First-principles data

r²SCAN+rVV10 gives ordered La3AsTe1.5Se0.5 in C2/m a unit cell volume of 751.4 Å³ and a number of atoms in the cell of 24.
DFT-r2SCAN predicts that Ti15Mn8Co8Ga in F-43m has a unit cell volume (Z = 4) of 1633 Å³ and a volume per atom of 12.76 Å³.
r²SCAN+rVV10 predicts that SnMgSb2 in I-42d has a unit cell volume (Z = 4) of 549.0 Å³.
rev-vdW-DF2 predicts that smithsonite (zinc(II) carbonate) in R-3c has a unit cell volume (hexagonal axes, 30 atoms) of 285.0 Å³.
PET-OMat-S (machine-learned potential) predicts that Co3U2Si in P6_3/mmc has a unit cell volume (12 atoms) of 169.7 Å³.
DFT-PBEsol gives Au9InSn2 in P-6m2 a unit cell volume (Z = 1) of 241.6 Å³.
r²SCAN+rVV10 predicts that MgCdTe2 in Pmn21 has a unit cell volume of 271.8 Å³ and a number of formula units Z of 2.
DFT-r2SCAN predicts that AlCrV6 in Pm-3 has a unit cell volume of 106.7 Å³ and a number of formula units Z of 1.